When PuHg2Cl8 (P-1) is calculated with r2SCAN+rVV10, the mean Bader basin volume (Hg) is 21.1 Å³, the mean Bader basin volume (Pu) is 18.1 Å³ and the mean Bader basin volume (Cl) is 30.1 Å³.

When Cu2Pt3Fe2 (Cmmm) is calculated with r²SCAN, the mean Bader basin volume (Fe) is 10.3 Å³, the mean Bader basin volume (Pt) is 17.6 Å³ and the mean Bader basin volume (Cu) is 10.6 Å³.

We ran r2SCAN+rVV10 on C10H20O6 (P21) and found that its mean Bader basin volume (C) is 7.3 Å³, its mean Bader basin volume (H) is 5.7 Å³ and its mean Bader basin volume (O) is 15.2 Å³.

We ran r2SCAN+rVV10 on USrRb2Te4 (P2/m) and found that its mean Bader basin volume (Rb) is 30.4 Å³, its mean Bader basin volume (Sr) is 20.5 Å³, its mean Bader basin volume (U) is 23.6 Å³ and its mean Bader basin volume (Te) is 53.0 Å³.

When strontium sulfate (I41/a) is calculated with r²SCAN, the mean Bader basin volume (Sr) is 16.6 Å³, the mean Bader basin volume (S) is 3.3 Å³ and the mean Bader basin volume (O) is 14.2 Å³.

When NiCoZrSc (F-43m) is calculated with r²SCAN, the mean Bader basin volume (Sc) is 10.6 Å³, the mean Bader basin volume (Zr) is 14.8 Å³, the mean Bader basin volume (Co) is 19.4 Å³ and the mean Bader basin volume (Ni) is 19.6 Å³.

We ran r²SCAN on Mn5Hf2B4 (Fmmm) and found that its mean Bader basin volume (Hf) is 12.9 Å³, its mean Bader basin volume (Mn) is 11.4 Å³ and its mean Bader basin volume (B) is 10.3 Å³.

When Ba2Ge (Pnma) is calculated with r²SCAN, the mean Bader basin volume (Ba) is 33.0 Å³ and the mean Bader basin volume (Ge) is 51.0 Å³.